Calculated properties

cubic Sr₃Pd₄Ge₄ (I-43m, #217) by r2SCAN meta-GGA → interband ε2 (0.5 eV) 55, interband ε2 (0.75 eV) 26, interband ε2 (1 eV) 19, interband ε2 (1.25 eV) 27, interband ε2 (1.5 eV) 20, interband ε2 (2 eV) 16
triclinic CoAs₂Te₂O₁₀ (P-1, #2) by r2SCAN+U → magnetic moment 0.00 μB/atom
orthorhombic ZnBeO₂ (Pna2₁, #33), neutral vacant Zn site by r2SCAN+rVV10 → change of the net moment by a vacancy 2 μB
ZnRh2Se4 (Fd-3m), interstitial Zn by r2SCAN with HSE06 band edges (remark: further charges may be stable) → unpaired electrons (charge +2) 0.00, unpaired electrons (charge +1) 1, unpaired electrons (charge 0) 0.00
(20-1)-oriented monoclinic Cr₂VTe₄ surface (C2/m, #12), terminated by Te over Cr, Te and V by r2SCAN meta-GGA → work function 4.85 eV
monoclinic Tl₂Pm₂US₆ (C2/m, #12) by r2SCAN+rVV10 shifted to the HSE06 gap → refractive index at long wavelengths 2.31, electronic permittivity 5.34, refractive index at 589 nm 2.42, birefringence at long wavelengths 0.073, birefringence at 589 nm 0.098, onset of direct absorption at 1 per μm 2.65 eV
orthorhombic C₂H₈Mn₂N₂Se₂ (Pbca, #61) by r2SCAN+rVV10 → electron mass (along a) 3.9 m_e, electron mass (along c) 50 m_e
rhombohedral Eu₄N₂HBr (R-3m, #166) by r2SCAN meta-GGA → electrons per atom (filled shells, H 1s) 1.2, band centre from the Fermi level (filled shells, H 1s) -4.61 eV, electrons per atom (filled shells, Br 4p) 5.2, band centre from the Fermi level (filled shells, Br 4p) -5.63 eV
tetragonal CaPt₂Al₂ (I4/mmm, #139) by r2SCAN meta-GGA → volume 18.7 Å³/atom
tetragonal Na(O₂)₂ (P4/mbm, #127) by r2SCAN shifted to the HSE06 gap → calculated onset above band gap 0.06 eV, onset of direct absorption at 10 per μm 1.49 eV, efficiency of an ideal solar cell 0.5 μm thick by direct absorption 30.6 %
tetragonal Sr₂MgNi₄Sn₃ (P-4m2, #115) by r2SCAN meta-GGA → calculated band gap 0.00 eV
LaPt5 (P6/mmm), (10-11) surface, ending in half a plane of Pt over LaPt2 by r2SCAN meta-GGA → work function 4.21 eV
sodium selenide (111) on a BaMg₂Bi₂(0001) substrate by r2SCAN+rVV10 with HSE06 band edges → valence offset (film less substrate) -2.54 eV
tetragonal SrMgCoGa₂ (P4/mmm, #123), alternating spin-up and spin-down (001) planes by r2SCAN meta-GGA (remark: doubtful: it includes the strain energy of another functional's geometry) → energy relative to the ferromagnetic start 86.98 meV per Co atom
rhombohedral Li₂SnF₆ (lithium hexafluorostannate) (R3, #146) by HSE06 hybrid DFT → formation energy -2.83 eV/atom
BaAg2SiSe4 (I-42m), holes by HSE06 with spin–orbit coupling → highest power factor over relaxation time (300 K) 2.7 ×10¹⁰ W/(m K² s), highest power factor over relaxation time (600 K) 8.2 ×10¹⁰ W/(m K² s), highest power factor over relaxation time (900 K) 18 ×10¹⁰ W/(m K² s)